Sc4Sn2CN in P-3m1 by r²SCAN -> plasma frequency ωp 4.23 eV, Fermi velocity vF (rms) 5.29 ×10⁵ m/s, electrical resistivity times electron MFP 18.4 ×10⁻¹⁶ Ω m², lowest plasma frequency ωp 1.24 eV, Drude plasma energy (maximum over directions) 5.11 eV, resistivity × MFP along the best axis 12.7 ×10⁻¹⁶ Ω m²
ordered Ba0.75Ca0.25Zn in P4/mmm by r²SCAN -> plasma frequency ωp 4.24 eV, Fermi velocity vF (rms) 5.44 ×10⁵ m/s, electrical resistivity times electron MFP 15.6 ×10⁻¹⁶ Ω m², lowest plasma frequency ωp 3.68 eV, Drude plasma energy (maximum over directions) 4.50 eV, resistivity × MFP along the best axis 13.5 ×10⁻¹⁶ Ω m²
BaPdSi in P2_13 by r²SCAN -> plasma frequency ωp 2.26 eV, Fermi velocity vF (rms) 4.77 ×10⁵ m/s, electrical resistivity times electron MFP 46.1 ×10⁻¹⁶ Ω m²
Ni5GaAl2 in Cmmm by r²SCAN -> plasma frequency ωp 3.99 eV, Fermi velocity vF (rms) 3.80 ×10⁵ m/s, electrical resistivity times electron MFP 13.0 ×10⁻¹⁶ Ω m², lowest plasma frequency ωp 3.63 eV, Drude plasma energy (maximum over directions) 4.41 eV, resistivity × MFP along the best axis 10.9 ×10⁻¹⁶ Ω m²